Simulation summary

We ran AM05 on Ni4 Pt1 in I4/m, tetragonal and found that its magnetic moment is 2.96 μB per formula unit.

When K1 O3 Ta1 in Pm-3m, cubic is calculated with DFT-r2SCAN, the magnetic moment is 0.00 μB per formula unit.